DFT-r2SCAN gives BiAg5Ba6 (Immm) a density of states at the Fermi level with spin-orbit coupling of 0.80 per eV per atom.
DFT-r2SCAN predicts that Sn2Ga4La3 (C2/m) has a density of states at the Fermi level with spin-orbit coupling of 0.34 per eV per atom.
DFT-r2SCAN predicts that Au4AgPt2 (P1) has a density of states at the Fermi level with spin-orbit coupling of 0.38 per eV per atom.
DFT-r2SCAN predicts that Zn2AuSc2 (I4mm) has a density of states at the Fermi level with spin-orbit coupling of 0.44 per eV per atom.
DFT-r2SCAN gives AlAu4Mg2Ca (R-3m) a density of states at the Fermi level with spin-orbit coupling of 0.34 per eV per atom.
DFT-r2SCAN predicts that AuCo4Sc (F-43m) has a density of states at the Fermi level with spin-orbit coupling of 0.94 per eV per atom.
DFT-r2SCAN predicts that AuBaGe (P-6m2) has a density of states at the Fermi level with spin-orbit coupling of 0.85 per eV per atom.
DFT-r2SCAN predicts that SnAlAg2 (P4/mmm) has a density of states at the Fermi level with spin-orbit coupling of 0.31 per eV per atom.
DFT-r2SCAN predicts that BiCo5La12 (Immm) has a density of states at the Fermi level with spin-orbit coupling of 0.78 per eV per atom.
DFT-r2SCAN predicts that Al2Pt2Rh (Cmmm) has a density of states at the Fermi level with spin-orbit coupling of 0.23 per eV per atom and an E_coh with spin-orbit coupling of 5.49 eV atom⁻¹.
DFT-r2SCAN gives Pt5Ni2Ta (Pbam) a density of states at the Fermi level with spin-orbit coupling of 0.72 per eV per atom and an E_coh with spin-orbit coupling of 5.68 eV atom⁻¹.
r2SCAN+rVV10 gives SnAl2InSe6 (C2/c) a density of states at the Fermi level with spin-orbit coupling of 0.22 per eV per atom.
DFT-r2SCAN gives CaAu2Zn2In (P-3m1) a density of states at the Fermi level with spin-orbit coupling of 0.32 per eV per atom.
DFT-r2SCAN gives Co3MoHf2 (P63/mmc) a density of states at the Fermi level with spin-orbit coupling of 0.58 per eV per atom.
DFT-r2SCAN predicts that La8Rh5Ir (I-4) has a density of states at the Fermi level with spin-orbit coupling of 0.69 per eV per atom and an E_coh with spin-orbit coupling of 5.27 eV atom⁻¹.
DFT-r2SCAN gives Zr4C2SbSe (P-6m2) a density of states at the Fermi level with spin-orbit coupling of 0.37 per eV per atom.